DFT results

monoclinic AlCaH5 (space group P21/c, monoclinic), hole transport
functional: r²SCAN + SOC
max. power factor/τ (T = 300 K): 6.2 ×10¹⁰ W/(m K² s)
max. power factor/τ (T = 600 K): 16 ×10¹⁰ W/(m K² s)
max. power factor/τ (T = 900 K): 24 ×10¹⁰ W/(m K² s)

monoclinic Ba2GaLiS4 (space group P21/m, monoclinic), conduction electrons
functional: r²SCAN + SOC
max. power factor/τ (T = 300 K): 3.1 ×10¹⁰ W/(m K² s)
max. power factor/τ (T = 600 K): 8.8 ×10¹⁰ W/(m K² s)
max. power factor/τ (T = 900 K): 18 ×10¹⁰ W/(m K² s)

monoclinic HO5Rb5Si (space group C2/m, monoclinic), conduction electrons
functional: HSE06 + SOC
max. power factor/τ (T = 300 K): 2.8 ×10¹⁰ W/(m K² s)
max. power factor/τ (T = 600 K): 7.5 ×10¹⁰ W/(m K² s)
max. power factor/τ (T = 900 K): 13 ×10¹⁰ W/(m K² s)

Y2GeO5 (space group Pnma), holes
functional: r²SCAN + SOC
max. power factor/τ (T = 300 K): 25 ×10¹⁰ W/(m K² s)
max. power factor/τ (T = 600 K): 32 ×10¹⁰ W/(m K² s)
max. power factor/τ (T = 900 K): 33 ×10¹⁰ W/(m K² s)

orthorhombic O3SrTi (space group Imma, orthorhombic), hole transport
functional: r²SCAN + SOC
max. power factor/τ (T = 300 K): 37 ×10¹⁰ W/(m K² s)
max. power factor/τ (T = 600 K): 69 ×10¹⁰ W/(m K² s)
max. power factor/τ (T = 900 K): 90 ×10¹⁰ W/(m K² s)

orthorhombic O3ScY (space group Imma, orthorhombic), conduction electrons
functional: r²SCAN + SOC
max. power factor/τ (T = 300 K): 5.1 ×10¹⁰ W/(m K² s)
max. power factor/τ (T = 600 K): 19 ×10¹⁰ W/(m K² s)
max. power factor/τ (T = 900 K): 38 ×10¹⁰ W/(m K² s)

monoclinic Ca2Li4MgN6Si2 (space group C2/m, monoclinic), conduction electrons
functional: HSE06 + SOC
peak thermoelectric power factor per relaxation time at 300 K for a thermopower magnitude of 100 μV/K or more: 6.5 ×10¹⁰ W/(m K² s)

cubic Br6DyLiRb2 (space group Fm-3m, cubic), conduction electrons
functional: r²SCAN + SOC
peak thermoelectric power factor per relaxation time at 300 K for a thermopower magnitude of 100 μV/K or more: 13 ×10¹⁰ W/(m K² s)

M-O4TaY, conduction electrons
functional: HSE06 + SOC
max. power factor/τ (T = 300 K): 15 ×10¹⁰ W/(m K² s)
max. power factor/τ (T = 600 K): 31 ×10¹⁰ W/(m K² s)
max. power factor/τ (T = 900 K): 38 ×10¹⁰ W/(m K² s)

monoclinic Mg3N6TiZr2 (space group C2/m, monoclinic), hole transport
functional: HSE06 + SOC
max. power factor/τ (T = 300 K): 16 ×10¹⁰ W/(m K² s)
max. power factor/τ (T = 600 K): 47 ×10¹⁰ W/(m K² s)
max. power factor/τ (T = 900 K): 76 ×10¹⁰ W/(m K² s)

HgCd2O3 (space group R-3m), electrons
functional: HSE06 + SOC
max. power factor/τ (T = 300 K): 2.0 ×10¹⁰ W/(m K² s)
max. power factor/τ (T = 600 K): 5.4 ×10¹⁰ W/(m K² s)
max. power factor/τ (T = 900 K): 9.9 ×10¹⁰ W/(m K² s)

rhombohedral AsInSeZn (space group R3m, rhombohedral), conduction electrons
functional: r²SCAN + SOC
remark: The undoped crystal's own electrons and holes change the coefficient by 10 μV/K or more up to 10¹⁸ per cm³ at 900 K, and the second set's often at heavier doping and lower temperature too. Those values hang on the gap, and on giving electrons and holes the same relaxation time. r2SCAN usually makes a gap too narrow. HSE06 gives these bands a gap of 0.90 eV
max. power factor/τ (T = 300 K): 0.99 ×10¹⁰ W/(m K² s)
max. power factor/τ (T = 600 K): 2.7 ×10¹⁰ W/(m K² s)
max. power factor/τ (T = 900 K): 5.1 ×10¹⁰ W/(m K² s)